Computed values

r²SCAN+rVV10 predicts that Ir2VO7 in Cc has a crystallographic density D_x of 8.76 g/cm3, a formation energy ΔE_cp relative to the most competing phases of 25 meV/atom, a cohesive energy E_c of 5.46 eV/atom and a DOS at E_F of 0.31 per eV per atom.
DFT-r2SCAN gives ZrNi2Rh in P4/mmm a crystallographic density D_x of 9.45 g/cm3, a formation energy ΔE_cp relative to the most competing phases of -7 meV/atom, a cohesive energy E_c of 5.66 eV/atom and a DOS at E_F of 0.64 per eV per atom.
DFT-r2SCAN gives CoNiAlSi2 in P2/c (2 + 2 superlattice) a crystallographic density D_x of 5.439 g/cm3, a mean nearest-neighbor separation of 2.265 Å, an a-axis length of 4.560 Å, a b-axis length of 7.886 Å, a c of 6.818 Å and a β angle of the conventional unit cell of 90.08 degrees.
DFT-r2SCAN gives Hf6Os7Ga16 in Fm-3m a crystallographic density D_x of 12.55 g/cm3, a cohesive energy E_c of 5.17 eV/atom and a DOS at E_F of 0.388 per eV per atom.